Computed values

| Crystal | Space group | Theory | Remark | Result |
|---|---|---|---|---|
| Ti2SiGe | Pmmm | LDA | - | cell volume V 58.06 Å³; number of formula units Z 1 |
| SrPt3Sn2 | P6/mmm | TM | - | cell volume V 124.1 Å³; number of formula units Z 1 |
| VO2 (vanadium dioxide) | P42nm | MACE-MPA-0 (machine-learned potential) | not the ground state; doubtful | cell volume V (Z = 2) 62.05 Å³; volume per atom 10.34 Å³ |
| Mg5ZnO6 | Cmmm | PET-OMat-S (machine-learned potential) | - | cell volume V 233.7 Å³; number of atoms in the cell 24 |
| Ag2ZnSnS4 | I-4 | r²SCAN | - | cell volume V 367.8 Å³; number of atoms in the cell 16 |
| Na2In2OSe3 | C2 | r²SCAN | - | cell volume V (Z = 2) 410.5 Å³ |
| Pt2Pd2GeSn | Pmmm | SevenNet-l3i5 (machine-learned potential) | - | cell volume V 110.5 Å³; number of formula units Z 1 |
| HfTiNi2Sn2 | Pmn21 | PET-MAD-S 1.6 (machine-learned potential) | - | cell volume V 215.2 Å³; number of formula units Z 2 |
| Fe3Ir2Pt | P4/mmm | r²SCAN | - | cell volume V 81.12 Å³; number of atoms in the cell 6; volume per atom 13.52 Å³ |
| NaCa2CsCl6 | R3 | r²SCAN | - | cell volume V (hexagonal axes, 30 atoms) 888.7 Å³ |
| wurtzite zinc telluride | - | PBE+D3(BJ) | - | cell volume V 112.7 Å³; number of atoms in the cell 4; volume per atom 28.17 Å³ |
| Ca4NiCu | C2/c | r²SCAN | - | cell volume V 676.8 Å³; number of formula units Z 4; volume per atom 28.20 Å³ |
| SrGeF6 (strontium hexafluorogermanate) | R-3m | LDA+U | - | cell volume V (hexagonal axes, 24 atoms) 282.2 Å³ |
| CdZnTe2 | I-42d | HSE06+D3 | - | cell volume V 485.3 Å³; number of formula units Z 4; volume per atom 30.33 Å³ |
| TiGeSi | C2/c | r²SCAN | - | cell volume V 178.8 Å³; number of formula units Z 4 |
| HfMoCN | P3m1 | PBE | - | cell volume V (4 atoms) 44.23 Å³; volume per atom 11.06 Å³ |